Simulation summary

LuOs3B2 (space group P6/mmm) by PBE → calculated density 15.96 g/cm^3, atomization energy per atom 7.30 eV/atom, DOS at E_F 0.46 per eV per atom
Hf2BN (space group R-3m) by r2SCAN → calculated density 12.79 g/cm^3, energy above the lowest-energy combination of other phases 38 meV per atom, atomization energy per atom 7.29 eV/atom, DOS at E_F 0.24 per eV per atom
CaTiN2 (calcium titanium nitride) (space group I-42d), wavelength: 1064 by at 1064 nm, r²SCAN carried to HSE06's gap by Miller's rule → largest phase-matchable effective SHG coefficient at 1064 nm 0.00 pm/V, d_eff²/n³ for phase-matched SHG at 1064 nm 0.00 pm²/V², powder SHG coefficient at 1064 nm 15.99 pm/V, maximum second-order NLO coefficient d with the second harmonic co-polarized with the 1064 nm pump 21.85 pm/V
YFe4Co8 intermetallic (space group I4/mmm) by r2SCAN → maximum local moment m_max 2.93 μ_B, saturation magnetic polarisation J_s 1.77 T, absolute DOS spin polarization at E_F 68 %, min(E_non-FM) − E_FM 199 meV per magnetic atom